Calculated properties

Calculations on KTlO [C2/m] with DFT (PBEsol) yield a unit cell volume of 275.9 Å³ and a number of formula units Z of 4. Calculations on Dy₂Mn₁₂P₇ [P6̄] with DFT (PBE) yield a volume of the conventional unit cell (21 atoms) of 268.4 Å³ and a volume per atom of 12.78 Å³. Calculations on AlGaNP [Pm] with DFT (r2SCAN) yield a volume of the unit cell of 367.9 Å³ and a number of formula units Z of 6. Calculations on Rb4Zn6Ga4SnSb12 [I-43m] with DFT (r2SCAN) yield a volume of the conventional unit cell (54 atoms) of 1543 Å³. With DFT (PBEsol), we obtain for SnZn2O3 [I4/mmm] a volume of the conventional unit cell of 146.2 Å³, a number of atoms in the cell of 12 and a volume per atom of 12.18 Å³. Calculations on Ni₂Te [P6₃/mmc] with DFT (PBEsol) yield a cell volume (Z = 2) of 90.64 Å³. With DFT (LDA), we obtain for CdGeCl₄ [C2/m] a unit-cell volume of 281.7 Å³, a number of formula units Z of 2 and a volume per atom of 23.48 Å³. With DFT (r2SCAN), we obtain for InBSb₂ [R3m] a volume of the unit cell (hexagonal axes, 12 atoms) of 315.4 Å³.